First-principles data

| Formula | Symmetry | Case | Functional | Remark | Defect formation energy [eV] |
|---|---|---|---|---|---|
| Cs2CaSe2 | C2/c | neutral O interstitial, 30-atom cell, from the pure elements | MACE-MPA-0 (machine-learned potential) | - | -1.66 |
| CdHgZn2Se4 | P-42m | neutral Se vacancy, 32-atom cell, from the pure elements | GGA-PBEsol | - | 1.98 |
| orthorhombic Ga₆V₆Hf | Immm | neutral hafnium-on-vanadium antisite (site 2 of 2), 26 atoms per supercell, pure elements as reference | r²SCAN | - | 0.92 |
| Au4AgZn2Al | R-3m | neutral Au vacancy (8-fold site), 32-atom cell, from the pure elements | PET-OMAD-S (machine-learned potential) | - | 0.59 |
| monoclinic Ti₃SiO₈ | Pm | neutral silicon-on-titanium antisite (site 1 of 3), 24 atoms per supercell, pure elements as reference | GGA-PBEsol | - | 1.12 |
| tetragonal Ga₃AuBa₂Ge₄ | P4̄m2 | neutral gallium monovacancy (5-fold site), 40 atoms per supercell, pure elements as reference | r²SCAN | - | 1.10 |
| TaFeAs | Pnma | neutral Ta vacancy, 24-atom cell, from the pure elements | HSE | doubtful: it includes the strain energy of another functional's geometry | 1.69 |
| CoNi7Ge4 | Pm | neutral Ge vacancy (site 2 of 4), 24-atom cell, from the pure elements | r²SCAN | - | 1.98 |
| tetragonal ZnAgY₄ | P4/mmm | neutral yttrium monovacancy (next to 4 Zn), 24 atoms per supercell, pure elements as reference | r²SCAN+SOC | doubtful: it includes the strain energy of another functional's geometry | 1.98 |
| tetragonal Pt₂CaB₂C | I4/mmm | neutral platinum self-interstitial, 30 atoms per supercell, pure elements as reference | r²SCAN | - | 3.15 |
| hexagonal CuNaS | P6₃/mmc | neutral sodium-on-copper antisite, 24 atoms per supercell, pure elements as reference | MACE-MPA-0 (machine-learned potential) | - | -0.12 |
| HgZn5S3Se3 | Pmm2 | neutral Se vacancy (site 2 of 3), 24-atom cell, from the pure elements | r²SCAN+D4+SOC | - | 3.56 |
| rhombohedral La₈Ge₃Se₅ | R3̄m | neutral selenium monovacancy (site 3 of 3), 32 atoms per supercell, pure elements as reference | PET-OMAD-S (machine-learned potential) | - | 3.52 |
| orthorhombic BiPd₁₄Pt | Amm2 | neutral palladium monovacancy (site 6 of 7), 32 atoms per supercell, pure elements as reference | HSE | doubtful: it includes the strain energy of another functional's geometry | 0.89 |
| orthorhombic Zn₆S₅Se | C222 | neutral sulfur monovacancy (site 3 of 3), 24 atoms per supercell, pure elements as reference | PET-OMAD-S+D3(BJ) (machine-learned potential) | - | 3.86 |
| In5Ga3P4As4 | Cm | neutral Ga-on-In antisite (site 2 of 5), 32-atom cell, from the pure elements | r²SCAN | - | -0.12 |
| La6RhSn2 | P31m | neutral Rh interstitial, 27-atom cell, from the pure elements | PET-OMat-S (machine-learned potential) | doubtful: it relaxed to a cell whose proportions differ from the given one's by over 8% | -1.18 |
| hexagonal CuZr₅Sb₃ | P6₃/mcm | neutral antimony-on-copper antisite, 36 atoms per supercell, pure elements as reference | r²SCAN+D3(BJ)+SOC | doubtful: it includes the strain energy of another functional's geometry | -0.84 |
| hexagonal Zn₃Pt₂Sr | P6/mmm | neutral oxygen interstitial, 36 atoms per supercell, pure elements as reference | GGA-PBEsol | doubtful | -2.76 |
| Y2Ir3Ge5 | Ibam | neutral Y vacancy, Y-rich | r²SCAN | - | 4.21 |
| Mo2STe3 | P3m1 | neutral Te vacancy (site 4 of 6), 36-atom cell, from the pure elements | r²SCAN+rVV10 | - | 2.53 |
| cubic GaIn₈Pt₃ | Pm3̄m | neutral indium-on-platinum antisite, 24 atoms per supercell, pure elements as reference | rMS-RPBEl | doubtful: it includes the strain energy of another functional's geometry | 2.05 |
| tetragonal UNBr | P4/nmm | neutral nitrogen monovacancy, N-rich conditions | r²SCAN+rVV10 | - | 3.67 |
| Si6CGe5 | P1 | neutral Si vacancy (site 2 of 3), 36-atom cell, from the pure elements | r²SCAN+rVV10 | - | 2.80 |
| tetragonal AgPd₆Pt | P4/mmm | neutral platinum-on-palladium antisite (next to 2 Ag, 8 Pd and 2 Pt), 32 atoms per supercell, pure elements as reference | r²SCAN+SOC | doubtful: it includes the strain energy of another functional's geometry | -0.04 |
| ThSi2-type YSi₂ | - | neutral silicon monovacancy, Si-rich conditions | r²SCAN | - | -0.59 |
| TaNi14Ga | P4/mmm | neutral Ni vacancy (site 1 of 5), 32-atom cell, from the pure elements | GGA-PBEsol | - | 1.63 |
| tetragonal Au₃PdZr₂ | P4mm | neutral zirconium-on-gold antisite (next to 5 Au and 5 Zr), 24 atoms per supercell, pure elements as reference | WC | doubtful: it includes the strain energy of another functional's geometry | 1.92 |
| MgTa3B8 | P6/mmm | neutral H interstitial, 48-atom cell, from the pure elements | r²SCAN+SOC | - | 1.00 |
| rhombohedral ordered Cs₂K₀.₅Li₀.₅FeF₆ | R3̄m | neutral cesium monovacancy, Wyckoff 6c, x = 0, y = 0, z = 0.29, cesium-rich | r²SCAN+U | - | 6.36 |
| Ca3Pd7Ag2 | C2/m | neutral Ca vacancy (16-fold site), 36-atom cell, from the pure elements | GGA-PBEsol | doubtful: it relaxed to a cell whose proportions differ from the given one's by over 8% | 3.36 |
| hexagonal InPtLa | P6̄2m | neutral indium monovacancy, In-rich conditions | r²SCAN | - | 1.80 |